First-principles data

Crystal & Space group & System & Functional & Remark & Surface energy γ [J m⁻²] \\
\hline
Sr$_{2}$CoAl$_{8}$(001) surface & P4/mmm & spin-paired calculation & DFT-r2SCAN & - & 0.2 \\
Ca2Hg & Pnma & (010) surface & DFT-r2SCAN & - & 0.6 \\
CaBiO$_{2}$I(110) surface & Cmcm & film thickness 5.2 Å & SevenNet-l3i5 (machine-learned potential) & - & 0.5 \\
CoNi$_{2}$Se$_{4}$(001) surface & C2/m & film thickness 15.9 Å & r²SCAN+SOC & doubtful: it includes the strain energy of another functional's geometry & 1.0 \\
Sc$_{2}$GaAl$_{5}$(112) surface & P4/mmm & - & r²SCAN+rVV10 & - & 1.4 \\
NaSr$_{3}$NbO$_{6}$(10$\bar{1}$0) surface & R$\bar{3}$c & - & DFT-r2SCAN & - & 1.1 \\
FeCo$_{3}$Pd$_{2}$(11$\bar{2}$0) surface & P3m1 & film thickness 5.2 Å & DFT-r2SCAN & - & 1.9 \\
AlB2-type ZrB2 & P6/mmm & (10-12) surface & DFT-r2SCAN & - & 3.5 \\
Al$_{2}$TeS$_{2}$(201) surface & Cc & - & DFT-r2SCAN & - & 0.3 \\
V$_{2}$MoN$_{3}$(10$\bar{1}$3) surface & P$\bar{6}$m2 & - & DFT-r2SCAN & - & 2.7 \\
BC$_{2}$P(112) surface & I$\bar{4}$2d & - & DFT-r2SCAN & - & 2.8 \\
NaSr$_{7}$(331) surface & Fm$\bar{3}$m & - & DFT-r2SCAN & - & 0.4 \\
Sr$_{2}$Ni$_{3}$(11$\bar{2}$0) surface & P$\bar{3}$m1 & film thickness 8.1 Å & DFT-HSE06 & doubtful: it includes the strain energy of another functional's geometry & 0.9 \\
MgIr$_{2}$O$_{6}$(110) surface & P4$_{2}$/mnm & - & DFT-r2SCAN & - & 1.3 \\
RbSrCl3 & Pnma & (001) surface, 7.6 Å film & rev-vdW-DF2 & doubtful: it includes the strain energy of another functional's geometry & 0.3 \\
YSc(BO$_{3}$)$_{2}$(10$\bar{1}$7) surface & R$\bar{3}$ & - & DFT-r2SCAN & perhaps lowered by a distortion & 1.1 \\
Sr$_{3}$TiO$_{5}$(112) surface & I4/mcm & top layer half a layer of Sr$_{4}$O$_{2}$, then 2 O & DFT-r2SCAN & - & 0.9 \\
PdCu$_{5}$(100) surface & Cmmm & film thickness 7.3 Å & MEAM (force field) & - & 1.5 \\
Y$_{2}$TiO$_{2}$N$_{2}$(11$\bar{2}$0) surface & R3m & - & DFT-r2SCAN & - & 1.3 \\
Ni$_{3}$Al(001) surface & Pmmn & film thickness 4.3 Å & EAM (force field) & - & 2.1 \\
AlS(11$\bar{2}$0) surface & R3m & - & r²SCAN+D4 & - & 1.0 \\
NaPb2LaSnSe5 & R3m & (10-17) surface & DFT-r2SCAN & - & 0.3 \\
CoPt$_{8}$(110) surface & I4/mmm & top layer 3 Pt, then CoPt$_{2}$ & DFT-r2SCAN & - & 2.0 \\
Hf$_{5}$Al$_{3}$N(0001) surface & P6$_{3}$/mcm & - & DFT-r2SCAN & - & 2.1 \\